{"compound": "monoclinic GaNpSn2Br8", "space_group": "P2/m, no. 10", "method": "r2SCAN+rVV10", "m_e* [m_e]": 33.00}
{"compound": "hexagonal KInO2", "space_group": "P63/mmc, no. 194", "method": "r2SCAN+D4", "m_e* [m_e]": 0.33}
{"compound": "monoclinic Sc2PdPtSb2", "space_group": "Pm, no. 6", "method": "r2SCAN meta-GGA", "m_e* [m_e]": 1.00}
{"compound": "triclinic C18H4F4N4S4", "space_group": "P-1, no. 2", "method": "r2SCAN+D4", "remark": "doubtful", "m_e* [m_e]": 2.46}
{"compound": "cubic RbCdIrH6", "space_group": "F-43m, no. 216", "method": "DFT (PBEsol)", "m_e* [m_e]": 0.89}
{"compound": "triclinic PuSe2I2", "space_group": "P-1, no. 2", "method": "r2SCAN+rVV10", "m_e* [m_e]": 28.00}
{"compound": "cubic Lu(BH4)3", "space_group": "Fm-3c, no. 226", "method": "r2SCAN meta-GGA", "m_e* [m_e]": 0.69}
{"compound": "CoOs2F12", "space_group": "P-1", "method": "r2SCAN+U+rVV10", "m_e* [m_e]": 24.00}
{"compound": "cubic La2Np2O7", "space_group": "Fd-3m, no. 227", "method": "r2SCAN meta-GGA", "m_e* [m_e]": 3.90}
{"compound": "monoclinic C6H5N3O3", "space_group": "P21/c, no. 14", "method": "r2SCAN+rVV10", "m_e* [m_e]": 12.00}
{"compound": "orthorhombic Ga2BN3", "space_group": "Imm2, no. 44", "system": "at 7.5 GPa", "method": "revTPSS", "m_e* [m_e]": 0.28}
{"compound": "monoclinic HI3O8", "space_group": "P21/c, no. 14", "method": "r2SCAN+rVV10", "m_e* [m_e]": 0.64}
{"compound": "Ba9Ge4O", "space_group": "I4/m", "method": "r2SCAN meta-GGA", "m_e* [m_e]": 0.34}
{"compound": "orthorhombic RbLi2Be2H7", "space_group": "Pnma, no. 62", "method": "r2SCAN meta-GGA", "m_e* [m_e]": 0.71}
{"compound": "monoclinic LaBrClI", "space_group": "Pm, no. 6", "system": "superlattice with a 3 + 3 repeat", "method": "DFT (PBEsol)", "remark": "doubtful", "m_e* [m_e]": 3.46}
{"compound": "KInSnCl4", "space_group": "I4mm", "method": "r2SCAN+rVV10", "m_e* [m_e]": 0.47}